First-principles data

crystal; space group; method; remark; bulk/shear modulus ratio; longitudinal sound velocity [km/s]; shear wave velocity [km/s]; average sound velocity [km/s]; T_Debye [K]; minimum lattice thermal conductivity [W/(m·K)]
ordered Ba0.5Ca0.5Ag; P4/mmm, No. 123; r2SCAN; metallic, and in good metals electrons carry most of the heat; 2.23; 2.98; 1.58; 1.76; 170; 0.36